Calculated properties

1. VWO$_{5}$ (space group P4/n, tetragonal): r2SCAN+D3(BJ)-ATM magnetization M 0.14 Bohr magnetons per atom
2. C$_{6}$H$_{6}$LaNO$_{8}$S (space group P$\bar{1}$, triclinic): r2SCAN+rVV10 effective mass m$_{n}$* for electrons 6° away from the c axis 3.5 m0, electron effective mass m$_{e}$* at 23° from a 23 m0
3. Ag$_{2}$SnSTe$_{2}$ (space group Cmc2$_{1}$, orthorhombic): optB86b-vdW (remark: doubtful: it includes the strain energy of another functional's geometry) ΔH$_{f}$ -0.12 eV/atom
4. In$_{2}$S$_{2}$Te (space group Cc, monoclinic): DFT-PBEsol harmonic average of the effective mass of holes over crystal directions 0.439 m0, modulus of rigidity (Hill average) 11.14 GPa, Young's modulus (Voigt–Reuss–Hill average) 28.19 GPa, maximum phonon frequency at Γ (simulation cell) 334.9 cm⁻¹, Poisson's ratio ν$_{H}$ in the Hill approximation 0.265, polycrystalline longitudinal sound velocity 2.716 km s⁻¹
5. Li$_{5}$Hf$_{2}$F$_{13}$ (space group C2/m, monoclinic): DFT-HSE06 theoretical smallest direct gap 9.32 eV, theoretical E$_{g}$ (with SOC) 9.30 eV, theoretical lowest direct bandgap including spin-orbit interaction 9.30 eV
6. In$_{2}$GeSe (space group I$\bar{4}$2d, tetragonal): DFT-HSE06 elastic modulus E at the HSE06 level 58 GPa, shear modulus (HSE06) 23 GPa, bulk modulus 47.9 GPa
7. Sr2Ta2O7 (space group Cmcm), (010) surface: DFT-r2SCAN specific surface energy 0.55 J/m^2
8. KAsF$_{6}$ (space group R$\bar{3}$, rhombohedral), -3% uniaxial strain along [0001]: DD-PBE0 theoretical E$_{g}$ (direct) 12.39 eV
9. Sr$_{2}$Sc$_{2}$(B$_{2}$O$_{5}$)(BO$_{3}$)$_{2}$ (space group P$\bar{1}$, triclinic), Eu atom occupying a Sr lattice site: r2SCAN with HSE06 band edges number of singly occupied orbitals in the +1 charge state 6, number of singly occupied orbitals in the 0 charge state 7
10. fluorite-type LuH$_{2}$ (space group Fm$\bar{3}$m, cubic): DFT-r2SCAN ω$_{p}$ 5.3 eV, rms electron speed at E$_{F}$ 0.78 ×10⁶ m/s, spin-summed density of states at the Fermi energy 0.18 per eV per atom, EPC constant λ 0.32, transport EPC parameter 0.42, phonon energy at which the cumulative transport electron-phonon coupling reaches half its total 15 meV
11. Sc$_{2}$Sb (001) (space group P4/nmm, tetragonal), Sc termination above Sb: DFT-r2SCAN isotropic part of the surface stress tensor (positive for tension) 0.3 N/m
12. NiPt$_{3}$O$_{8}$ (space group R$\bar{3}$m, rhombohedral): r2SCAN + spin-orbit coupling r2SCAN+SOC band gap 0.81 eV
13. KAgBiCl$_{6}$ (space group C2, monoclinic): DFT-HSE06 theoretical electronic band gap 1.49 eV
14. Ag2N2C2SO (space group Pm): MACE-MPA-0+D3(BJ) (machine-learned potential) (remark: doubtful: it relaxed to a cell whose proportions differ from the given one's by over 8%; without LO-TO splitting) top zone-centre optical mode 2215 cm⁻¹
15. Sr2Rh3IrSb4 (space group P-4m2), (001) surface, ending in half a plane of Sr over Rh: DFT-r2SCAN vacuum work function 2.47 eV
16. Cr$_{2}$C (space group P$\bar{3}$m1, trigonal): DFT-r2SCAN interband ε$_{2}$ at 0.5 eV 65, interband ε$_{2}$ at 0.75 eV 28, interband ε$_{2}$ at 1 eV 26, interband ε$_{2}$ at 1.25 eV 34, interband ε$_{2}$ at 1.5 eV 35, interband ε$_{2}$ at 2 eV 32